Simulation summary

r2SCAN gives Ti3CrCo2 in P4/mmm an interband ε2 (0.5 eV) of 54, an interband ε2 (0.75 eV) of 42, an interband ε2 (1 eV) of 22, an interband ε2 (1.25 eV) of 17, an interband ε2 (1.5 eV) of 20 and an interband ε2 (2 eV) of 20.